Calculated properties

Task: estimate the r2SCAN result for PbBiF5 (P1, No. 1).
Answer: energy spacing of the two uppermost valence bands 0.70 eV

Task: estimate the r2SCAN+rVV10 result for Ba6AsN2Br3 (C2/m, No. 12).
Answer: energy spacing of the two uppermost valence bands 0.02 eV